formula; symmetry; system; method; remark; result
K3Na2AgTe3; Amm2; -; r2SCAN+D4; -; V/N 31.6 Å^3/atom
Cd(H2PO4)2·2H2O; P21/c; -; r2SCAN+rVV10; -; elastic modulus c46 -6.6 GPa
C20H10F2N2O2; P-1; -; r2SCAN+rVV10; -; "distance to the convex hull 369 meV atom⁻¹; cohesive energy of the solid 5.51 eV atom⁻¹; volumetric mass density 1.58 g cm⁻³"
tetragonal Bi2O2Se (103)/cubic SiGe (110) interface; -; -; r2SCAN+rVV10; -; "work of separation (WoS) 1.54 J/m²; shortest film–substrate distance 1.68 angstrom"
La(CN2)Cl; P21/m; V_N, 2e site (0.57, 0.25, 0.84), in equilibrium with the decomposition products of the host; r2SCAN with HSE06 band edges; -; "defect formation energy of the +1 charge state for EF at the valence band edge -1.10 eV; defect formation energy of the 0 charge state for EF at the valence band edge 2.57 eV; defect formation energy of the -2 charge state for EF at the valence band edge 10.37 eV; defect formation energy of the -3 charge state for EF at the valence band edge 13.81 eV"
Mn3Co4As; I4/mmm; -; r2SCAN; -; "elastic modulus c11 368 GPa; elastic modulus c12 94.0 GPa; elastic modulus c13 153 GPa; elastic modulus c33 302 GPa; elastic modulus c44 143 GPa; elastic modulus c66 77.8 GPa"
Ta-Ga-Sn compound Ta5GaSn2; I4/mcm; -; r2SCAN; -; "real dielectric function ε1(633 nm) 3.9; imaginary part of the dielectric function at 633 nm 22"
LiCa7Ge3H3; Pnma; -; r2SCAN shifted to the HSE06 gap; -; "RI (long-wavelength limit) 3.29; clamped-ion dielectric permittivity ε(∞) 10.8; optical constant n at 589 nm 4.17; long-wavelength birefringence 0.157; birefringence at 589 nm 0.556; direct-transition absorption onset at α = 1 × 10⁴ cm⁻¹ 1.42 eV"
ZrPtSSe3; Pm; -; r2SCAN+D3(BJ); -; V/N 22.4 Å^3/atom
Ba2HfS4 (barium hafnium sulfide); I4/mmm; -; r2SCAN+rVV10; -; E_f -2.26 eV atom⁻¹
Ti5Se8 (titanium selenide); C2/m; -; r2SCAN; -; "Ti 3d partial density of states at the Fermi level per eV per Ti atom 0.88; Se 4p partial density of states at the Fermi level per eV per Se atom 0.071"
Y5P4S; I4/mmm; -; r2SCAN+rVV10; -; V/N 22.4 Å^3/atom
Y2InS (yttrium indium sulfide); R-3m; -; r2SCAN+rVV10; metallic, and in good metals electrons carry most of the heat; "bulk/shear modulus ratio 1.89; longitudinal acoustic velocity 4.85 km/s; shear-wave speed cs 2.70 km/s; vm 3.01 km/s; Debye temperature (ΘD) 307 K; minimum lattice thermal conductivity 0.67 W/(m·K)"
germanium tantalum oxide glass (Ge0.6Ta0.4O2.2); -; -; r2SCAN+rVV10; a learned potential made the glass; "harmonic phonon specific heat at 500 K 0.457 J/(g K); harmonic phonon specific heat at 600 K 0.476 J/(g K)"
Zn3Al electrode on Al2O3; -; -; r2SCAN; "a learned potential made the glass; this method failed a lab check: effective work function on HfO₂"; effective workfunction Φ_eff 3.73 eV
2H-SnS2; P-3m1; P_S; r2SCAN+rVV10 with HSE06 band edges; further charges may be stable; PL FWHM (300 K, electron capture, initial charge 0) 0.36 eV
BaCuO2Br; Cmcm; -; r2SCAN; -; "electric field gradient Vzz at Ba -2.61 ×10²¹ V/m²; EFG asymmetry (Ba) 0.50; unsigned quadrupole coupling constant (QCC) of Ba 14.9 MHz; highest nuclear quadrupole resonance frequency of barium 7.75 MHz; electric field gradient Vzz at Cu -13.5 ×10²¹ V/m²; EFG asymmetry (Cu) 0.13"
LaFeGe3 (lanthanum iron germanide); I4mm; -; PBEsol; without LO-TO splitting; maximum zone-center phonon frequency (no LO-TO splitting) 315 cm⁻¹
MgCuF4 (magnesium copper fluoride); P21/c; -; PBEsol; without LO-TO splitting; maximum zone-center phonon frequency (no LO-TO splitting) 527 cm⁻¹
Ca2RuIrSi2 (calcium ruthenium iridium silicide); P-4m2; -; r2SCAN; -; product of resistivity and electron mean free path along the least favourable axis 37.8 ×10⁻¹⁶ Ω m²
ordered ScMg0.5Zn1.5; P4/mmm; -; r2SCAN; -; "real dielectric function ε1(633 nm) -5.1; imaginary part of the dielectric function at 633 nm 19"
Ca4TeSe3; P2/c; -; r2SCAN and r2SCAN+rVV10; -; "clamped-ion dielectric permittivity ε(∞) 5.35; ionic dielectric constant ε_ion 5.94; refractive index 2.31; double refraction 0.003; electronic zero-frequency reflectivity R(0) 0.157; electronic polarizability αe 30.9 Å³ per formula unit"
Se-As-Ge glass (19 at.% As and 6 at.% Ge, balance Se); -; -; r2SCAN+rVV10; a learned potential made the glass; "gravimetric density 4.327 g cm⁻³; modulus of elasticity 14.268 GPa; mean coordination number ⟨r⟩ 2.313; average bond length d_avg 2.397 angstrom; energy of formation -0.026 eV atom⁻¹"
Fe3(PO4)2·8H2O; C2/m; (010) surface plane, terminated by 2 H, with 2 O and 2 H beneath, from the bulk band edges; r2SCAN+U+rVV10; -; E_vac − E_VBM 4.29 eV